Calculations on CuPdScO$_{4}$ (Imma, no. 74) with r²SCAN yield a m$_{e}$*[010] of 0.71 m_e, an electron mass parallel to the a-axis of 1.1 m_e and an electron mass parallel to the c-axis of 1.2 m_e. With r²SCAN, we obtain for KTl$_{2}$F$_{8}$ (C2/m, no. 12) an electron effective mass in a direction tilted 3 degrees from the c axis of 2.1 m_e, a CB effective mass m$_{e}$* at 3° from the a* direction of 18 m_e and a m$_{e}$*[010] of 22 m_e. Calculations on Cr(Se$_{2}$O$_{5}$)(SeO$_{4}$) (Cc, no. 9) with r²SCAN yield a CB effective mass m$_{e}$* at 3° from the a* direction of 0.76 m_e, an electron effective mass in a direction tilted 3 degrees from the c axis of 4.2 m_e and a m$_{e}$*[010] of 6.6 m_e. With r²SCAN, we obtain for Y$_{6}$O$_{5}$F$_{8}$ (P1, no. 1) a m$_{e}$* at 20° from the (010) plane normal of 0.79 m_e, an electron mass 15° off the [10−1] direction of 0.98 m_e and an electron mass 15° off the [111] direction of 1.1 m_e. Calculations on K$_{2}$V$_{8}$O$_{21}$ (C2/m, no. 12) with r²SCAN yield a m$_{e}$*[010] of 0.61 m_e and an electron mass parallel to the a-axis of 6.5 m_e. With r²SCAN+rVV10, we obtain for PbSiH2F8 (C2/m) a m$_{e}$*[010] of 1.1 m_e, an electron mass parallel to the a-axis of 1.6 m_e and an electron effective mass perpendicular to the ab plane of 39 m_e. With r²SCAN+U+rVV10, we obtain for LiMoBr$_{6}$ (C2/m, no. 12) an electron mass 6° off the [10−1] direction of 0.46 m_e, an electron mass 5° off the [101] direction of 2.1 m_e and a m$_{e}$*[010] of 11 m_e. Calculations on Mg$_{2}$NiWO$_{6}$ (R3, no. 146) with r²SCAN+U yield an in-plane (ab) electron effective mass of 4.7 m_e and an electron mass parallel to the c-axis of 3.6 m_e. Calculations on BaCu(SeO4)2 (P-1) with r²SCAN yield a m$_{e}$* (10° from [100]) of 21 m_e. Calculations on Sr2WO5 (Cmcm) with r²SCAN yield an electron mass parallel to the a-axis of 1.6 m_e, a m$_{e}$*[010] of 2.0 m_e and an electron mass parallel to the c-axis of 5.1 m_e. Calculations on Zn2PdCl6 (C2/c) with r²SCAN+rVV10 yield a CB effective mass m$_{e}$* at 6° from the a* direction of 3.0 m_e and an electron effective mass in a direction tilted 6 degrees from the c axis of 5.0 m_e. Calculations on C$_{16}$H$_{26}$Co$_{2}$O$_{4}$P$_{2}$ (P-1, no. 2) with r²SCAN+rVV10 yield an electron mass 8° off the [011] direction of 2.0 m_e, an electron mass 10° off the [01−1] direction of 3.9 m_e and a CB effective mass m$_{e}$* at 9° from the a* direction of 23 m_e. Calculations on KLi$_{2}$SnF$_{8}$ (P-1, no. 2) with r²SCAN yield a m$_{e}$* (21° from [100]) of 3.4 m_e and a m$_{e}$* at 21° from the (010) plane normal of 13 m_e. With r²SCAN+rVV10, we obtain for K$_{3}$Ba$_{2}$PaS$_{6}$ (C2/m, no. 12) a m$_{e}$* (3° from [100]) of 38 m_e and a m$_{e}$*[010] of 42 m_e. With r²SCAN+rVV10, we obtain for C15H10N2O (P-1) an electron mass 3° off the [110] direction of 3.9 m_e and an electron mass 19° off the [1−10] direction of 34 m_e. With r²SCAN+rVV10, we obtain for SrSiAs$_{2}$ (C2/c, no. 15) an electron mass parallel to the a-axis of 0.31 m_e, a m$_{e}$*[010] of 0.34 m_e and an electron effective mass perpendicular to the ab plane of 0.99 m_e. With r²SCAN+rVV10, we obtain for Na$_{2}$BaCeSe$_{4}$ (P2/m, no. 10) a m$_{e}$*[010] of 6.2 m_e. With r²SCAN+U, we obtain for CaVO2 (R-3m) an in-plane (ab) electron effective mass of 2.5 m_e and an electron mass parallel to the c-axis of 1.8 m_e. With r²SCAN, we obtain for CsPbInF$_{6}$ (Imma, no. 74) an electron mass parallel to the a-axis of 0.91 m_e, a m$_{e}$*[010] of 1.0 m_e and an electron mass parallel to the c-axis of 1.3 m_e. With r²SCAN+U+rVV10, we obtain for Mn(NH3)2I2 (C2/m) an electron effective mass at 4° from the normal to the ab plane of 0.88 m_e, a m$_{e}$*[010] of 2.1 m_e and a m$_{e}$* (4° from [100]) of 3.2 m_e. Calculations on C$_{18}$H$_{20}$N$_{4}$ (P-1, no. 2) with r²SCAN+rVV10 yield a m$_{e}$* (16° from [100]) of 1.3 m_e, an electron mass 9° off the [10−1] direction of 5.2 m_e and a m$_{e}$* at 6° from the (010) plane normal of 7.0 m_e. Calculations on C$_{12}$H$_{12}$MnN$_{10}$O$_{2}$ (P2$_{1}$/c, no. 14) with r²SCAN+rVV10 yield a m$_{e}$* (4° from [100]) of 1.9 m_e, a m$_{e}$*[010] of 3.3 m_e and an electron effective mass at 4° from the normal to the ab plane of 6.1 m_e. With r²SCAN+U, we obtain for Sr$_{3}$CoPtO$_{6}$ (C2/c, no. 15) an electron effective mass at 11° from the normal to the ab plane of 1.7 m_e, a m$_{e}$* (11° from [100]) of 12 m_e and a m$_{e}$*[010] of 16 m_e. With r²SCAN, we obtain for Dy$_{2}$Hf$_{2}$Mo$_{7}$O$_{28}$ (C2/c, no. 15) an electron effective mass in a direction tilted 10 degrees from the c axis of 2.6 m_e, a CB effective mass m$_{e}$* at 10° from the a* direction of 4.8 m_e and a m$_{e}$*[010] of 8.5 m_e. With r²SCAN+rVV10, we obtain for HgZnTe$_{2}$ (Pmc2$_{1}$, no. 26) an electron mass parallel to the c-axis of 0.057 m_e, an electron mass parallel to the a-axis of 0.061 m_e and a m$_{e}$*[010] of 0.065 m_e. Calculations on RbTl(SH)$_{2}$ (I4/m, no. 87) with r²SCAN yield an in-plane (ab) electron effective mass of 0.36 m_e and an electron mass parallel to the c-axis of 0.27 m_e. Calculations on strontium amide (P2$_{1}$/c, no. 14) with r²SCAN yield a m$_{e}$* (8° from [100]) of 0.46 m_e, a m$_{e}$*[010] of 0.48 m_e and an electron effective mass at 8° from the normal to the ab plane of 0.49 m_e. Calculations on Pb$_{2}$CeFeO$_{6}$ (R3, no. 146) with r²SCAN+U yield an in-plane (ab) electron effective mass of 4.1 m_e and an electron mass parallel to the c-axis of 4.7 m_e. Calculations on CsTcF$_{6}$ (R-3m, no. 166) with r²SCAN yield an in-plane (ab) electron effective mass of 12 m_e and an electron mass parallel to the c-axis of 14 m_e. Calculations on Ag$_{2}$Nb$_{4}$O$_{11}$ (R-3c, no. 167) with r²SCAN yield an in-plane (ab) electron effective mass of 2.6 m_e and an electron mass parallel to the c-axis of 1.2 m_e. Calculations on C$_{14}$H$_{10}$Cl$_{4}$ (P2$_{1}$, no. 4) with r²SCAN+rVV10 yield an electron mass parallel to the c-axis of 2.6 m_e, a m$_{e}$*[010] of 6.0 m_e and an effective electron mass along a* of 26 m_e. Calculations on K$_{3}$PO$_{3}$Se (P2$_{1}$/m, no. 11) with r²SCAN yield an electron mass 12° off the [10−1] direction of 0.35 m_e, a m$_{e}$*[010] of 0.46 m_e and an electron mass 5° off the [101] direction of 0.50 m_e.